DFT results

Crystal & Symmetry & System & Functional & Remark & Result \\
\hline
orthorhombic FeCr2C2 & Cmcm & - & DFT-r2SCAN & - & E_f 0.15 eV atom⁻¹ \\
Cs4Mg3H10 & Cmce & Sc on Mg's site, site 8f at 0 0.12 0.84, in equilibrium with the phases into which the crystal would decompose & r2SCAN with HSE06 band edges & further charges may be stable & formation energy at the VBM for charge state +1 -1.76 eV; formation energy at the VBM for charge state 0 1.17 eV; formation energy at the VBM for charge state -1 5.37 eV; formation energy at the VBM for charge state -2 10.26 eV \\
orthorhombic NiCoZrHf & Amm2 & - & DFT-r2SCAN & metallic, and in good metals electrons carry most of the heat & B/G 3.94; longitudinal sound velocity 4.45 km/s; transverse speed of sound 1.94 km/s; vm 2.19 km/s; Debye temperature (ΘD) 258 K; theoretical minimum κL 0.73 W/(m K) \\
ScAs3Te6 & P21/m & - & DFT-HSE06 & - & computed Eg (direct) 0.48 eV \\